Simulation summary

According to PW91, silver subfluoride (Ag$_2$F) (P$\bar{3}$m1) has a density of states within about 0.2 eV of the Fermi energy of 0.127 states/eV per atom.

According to r2SCAN, rock-salt scandium monosulphide (Fm$\bar{3}$m) (at 2 GPa) has a density of states within about 0.2 eV of the Fermi energy of 0.501 states/eV per atom, a Fermi velocity averaged over the Fermi surface of 7.661 10⁵ m/s, a directionally averaged bare plasma frequency of 6.786 eV and a direction-averaged resistivity scaling figure of merit (ρ$_{0λ}$) of 8.613 10⁻¹⁶ Ω m².

According to PBEsol, iron platinum (Imm2) (+1.8% shear strain between [100] and [010]) has a density of states within about 0.2 eV of the Fermi energy of 0.807 states/eV per atom, a degree of spin polarisation around E$_F$ of -35.53 %, a largest atomic spin magnetic moment of 2.972 μ_B, an E$_{strained}$ − E$_{unstrained}$ of 2.057 meV per atom and a tangential stress of 2.694 GPa. Experiment gives unstrained FePt (chemically ordered) an ordered moment of 2.8 μB (for Fe, neutron diffraction).

According to PBE, CsCl-type YZn (-1% biaxial strain in the (001) plane) has a density of states within about 0.2 eV of the Fermi energy of 1.130 states/eV per atom, a Fermi velocity averaged over the Fermi surface of 2.890 10⁵ m/s, an E$_{strained}$ − E$_{unstrained}$ of 1.178 meV per atom and a mean in-plane stress σ$_∥$ (positive = tensile) of -0.878 GPa.

According to r2SCAN, the (100) surface of W3Mo2 (C2/m) (19.2 Å film) has a density of states within about 0.2 eV of the Fermi energy of 0.611 states/eV per atom.

According to AM05, TaWN (P3m1) has a density of states within about 0.2 eV of the Fermi energy of 0.563 states/eV per atom and a Fermi velocity averaged over the Fermi surface of 6.411 10⁵ m/s.

At the PBEsol level, the (0 1 0) surface plane of ordered Zr$_{0.5}$Ti$_{0.5}$Si$_2$ (P2$_1$/m) (5.4 Å film) shows a density of states within about 0.2 eV of the Fermi energy of 0.532 states/eV per atom.

At the PBEsol level, WN (P63/mmc) (on the lattice of NbN) shows a density of states within about 0.2 eV of the Fermi energy of 0.684 states/eV per atom and a Fermi velocity averaged over the Fermi surface of 4.486 10⁵ m/s.

According to PBEsol, antiperovskite Ni$_3$InN has a density of states within about 0.2 eV of the Fermi energy of 0.362 states/eV per atom, a directionally averaged bare plasma frequency of 2.937 eV and a direction-averaged resistivity scaling figure of merit (ρ$_{0λ}$) of 19.93 10⁻¹⁶ Ω m².

According to LDA, the (010) surface of TaW (Cmmm) (6.9 Å film) has a density of states within about 0.2 eV of the Fermi energy of 0.929 states/eV per atom.

According to PBEsol, SnCdSeTe (R3m) (remark: doubtful) has a density of states within about 0.2 eV of the Fermi energy of 0.153 states/eV per atom.

At the r2SCAN level, NiCuRu (P3m1) shows a density of states within about 0.2 eV of the Fermi energy of 1.072 states/eV per atom, a Fermi velocity averaged over the Fermi surface of 3.269 10⁵ m/s, a shear modulus (VRH average) of 98.36 GPa, a VRH Young's modulus of 257.9 GPa, an elastic constant C$_{11}$ of 400.9 GPa and an elastic constant C$_{12}$ of 169.3 GPa.